Computed values

At the DFT-r2SCAN level, CoO₆Rh₃ (space group R3m, no. 160) (remark: the magnetic order is undecided) shows a magnetic moment of 0.00 μB/formula unit.
According to DFT-r2SCAN, CaCs₂O₆Te₂ (space group R-3m, no. 166) has a magnetic moment of 0.00 μB/formula unit.
At the PBEsol+SOC level, Co4Rh (space group I4/m) shows a magnetic moment of 7.61 μB/formula unit.
According to TM, FeMg₆O₂S₆ (space group I4/mmm, no. 139) (remark: another spin order may be lower) has a magnetic moment of 2.00 μB/formula unit.
According to r²SCAN+rVV10, RhScSi (space group Pnma, no. 62) has a magnetic moment of 0.00 μB/formula unit.
According to r²SCAN+rVV10, O₃PbSr₂ (space group C2, no. 5) has a magnetic moment of 0.00 μB/formula unit.
According to DFT-r2SCAN, B₄Mo₄Rh (space group C2/m, no. 12) has a magnetic moment of 0.00 μB/formula unit.
According to DFT-PBE, Ca₂FeO₆Sb (space group P4/mmm, no. 123) (remark: another spin order may be lower) has a magnetic moment of 3.81 μB/formula unit.
According to DFT-PBE, D022 Al₃V (space group I4/mmm, no. 139) has a magnetic moment of 0.00 μB/formula unit.
According to r²SCAN+rVV10, S₄TaTl₃ (space group P-43n, no. 218) has a magnetic moment of 0.00 μB/formula unit.
At the DFT-r2SCAN level, As₂CsF₇ (space group Fmm2, no. 42) shows a magnetic moment of 0.00 μB/formula unit.
According to r²SCAN+rVV10, GaMg₂Rh (space group P6₃/mmc, no. 194) has a magnetic moment of 0.00 μB/formula unit.
At the DFT-PBEsol level, MnCuGa (space group P-62m) (remark: other calculations of this phase find no net moment) shows a magnetic moment of 3.02 μB/formula unit.
According to LAK, NiFe (space group Pm-3m) has a magnetic moment of 3.87 μB/formula unit.
According to DFT-r2SCAN, Ga₂₉Mn₆ (space group P-1, no. 2) has a magnetic moment of 0.00 μB/formula unit.
According to r²SCAN+U, pyrochlore Hf₂O₇Y₂ has a magnetic moment of 0.00 μB/formula unit.
At the DFT-r2SCAN level, Br₂Fe (space group P-3m1, no. 164) (remark: in its own antiferromagnetic order) shows a magnetic moment of 0.00 μB/formula unit.
According to DFT-r2SCAN, CaGe₇P₁₀ (space group P1, no. 1) has a magnetic moment of 0.00 μB/formula unit.
At the rev-vdW-DF2 level, AsKPtS₂ (space group P2₁, no. 4) shows a magnetic moment of 0.00 μB/formula unit.
At the r²SCAN+rVV10 level, Pr2PtGeRu2O12 (space group P312) (remark: 4f moments left out) shows a magnetic moment of 0.00 μB/formula unit.
At the DFT-PBE level, NOP (space group C2, no. 5) shows a magnetic moment of 0.00 μB/formula unit.
At the r²SCAN+rVV10 level, Al₇As₃S₆ (space group Cmc2₁, no. 36) shows a magnetic moment of 0.00 μB/formula unit.
According to DFT-r2SCAN, Ag2RhHfO5 (space group P-1) (remark: the magnetic order is undecided) has a magnetic moment of 0.00 μB/formula unit.
According to r²SCAN+rVV10, GaRh₃Se₅ (space group Pmn2₁, no. 31) has a magnetic moment of 0.00 μB/formula unit.
At the DFT-HSE06 level, BiIn(BO3)2 (space group R-3) shows a magnetic moment of 0.00 μB/formula unit.
At the DFT-r2SCAN level, BiCaLi (space group P4/nmm, no. 129) shows a magnetic moment of 0.00 μB/formula unit.
According to DFT-r2SCAN, GeMoZr (space group Cmce, no. 64) has a magnetic moment of 0.00 μB/formula unit.
At the DFT-PBEsol level, CeMn2Si2 (space group I4/mmm) shows a magnetic moment of 3.67 μB/formula unit.
At the r²SCAN+rVV10 level, As₃ISn₄ (space group R-3m, no. 166) shows a magnetic moment of 0.00 μB/formula unit.
According to DFT-PBEsol, CoPdTi₄ (space group P4/mmm, no. 123) has a magnetic moment of 0.39 μB/formula unit.
According to DFT-PBE, IrLaSn (space group P-62m, no. 189) has a magnetic moment of 0.00 μB/formula unit.
According to DFT-PBEsol, BaK₂N₄Ti₂ (space group I4₁/acd, no. 142) has a magnetic moment of 0.00 μB/formula unit.